Computed values

[r²SCAN] AlCo₆Sc₅ [#65]: net moment = 0.00 μB/atom
[r²SCAN] CrMo₁₄W [#123]: net moment = 0.04 μB/atom
[r²SCAN] Mn₂CsSbBr₂ [#115]: net moment = 0.00 μB/atom
[HSE06] TiZn₂O₄ [#62]: net moment = 0.00 μB/atom
[r2SCAN+rVV10] spinel CrFeZnO₄ [#74] (remark: the magnetic order is undecided): net moment = 0.29 μB/atom
[r2SCAN+rVV10] InZn₂PSe₂ [#44]: net moment = 0.00 μB/atom
[r²SCAN] Sc₄Ge₂Sb [#122]: net moment = 0.14 μB/atom
[r²SCAN] Ba4Zn5Al [I4mm]: net moment = 0.10 μB/atom
[r2SCAN+U+rVV10] MnCu₂Cs₃Cl₈ [#11]: net moment = 0.29 μB/atom
[vdW-DF3-opt2] GaInSeS [#164]: net moment = 0.00 μB/atom
[r2SCAN+rVV10] SnY₅S₄ [#87]: net moment = 0.00 μB/atom
[r2SCAN+rVV10] NpCrK₂Se₄ [#10]: net moment = 0.88 μB/atom
[r²SCAN] K₂CuC₂O₆ [#43]: net moment = 0.09 μB/atom
[r²SCAN] WScB₄ [#55]: net moment = 0.00 μB/atom
[r²SCAN] Zn₃BN₃ [#194]: net moment = 0.00 μB/atom
[r²SCAN] Mo₃Sc₂GeB₂ [#108]: net moment = 0.00 μB/atom
[r²SCAN] Ti₆Ba₂O₁₁N₂ [#8]: net moment = 0.00 μB/atom
[r2SCAN+U] NaNpVCl6 [P-31c]: net moment = 0.78 μB/atom
[LDA+U] GdAu2Pb [Fm-3m]: net moment = 1.79 μB/atom
[r²SCAN] Mn₂NiTe₄ [#227]: net moment = 0.89 μB/atom
[r2SCAN+rVV10] CuNaRbBr₄ [#2]: net moment = 0.00 μB/atom
[r²SCAN] Mo₄TaTiSc₄C₁₀ [#10]: net moment = 0.00 μB/atom
[r2SCAN+U] Cu₂CoMn₃P₆O₂₄ [#1]: net moment = 0.06 μB/atom
[PBEsol] Co₃Sr₂BaO₆ [#5]: net moment = 0.75 μB/atom